Calculated properties

compound, space group, theory, result
rhombohedral Pd-Au-Sn compound Pd₃Au₃Sn₂, R3̄m, r²SCAN, "volume of the conventional unit cell (hexagonal axes, 24 atoms) 423.6 Å³; volume per atom 17.65 Å³"
W3IrPtAl3, P3, GGA-PBEsol, volume of the conventional unit cell 360.1 Å³; number of atoms in the cell 24
monoclinic Ca₆STeSe₄, C2/m, PET-MAD-S 1.6 (machine-learned potential), volume of the conventional unit cell 641.0 Å³; number of formula units Z 2
hexagonal YH₃O₃, -, PET-OMat-S (machine-learned potential), volume of the conventional unit cell 123.3 Å³; number of atoms in the cell 14
trigonal Ga₄TeSe₂S, P3m1, RPBE+D3, volume of the conventional unit cell 208.7 Å³; number of formula units Z 1; volume per atom 26.09 Å³
rhombohedral Mg-Sc-Cu-Ag compound MgScCuAg₃, R3m, r²SCAN-L, volume of the conventional unit cell (hexagonal axes) 327.3 Å³; number of formula units Z 3
cubic GaTh₄Se₃ (gallium thorium selenide), Pm3̄m, r²SCAN+rVV10, volume of the conventional unit cell 212.6 Å³; number of formula units Z 1
cubic CoSe2, Pa-3, GGA-PBEsol, volume of the conventional unit cell 188.3 Å³; number of formula units Z 4; volume per atom 15.69 Å³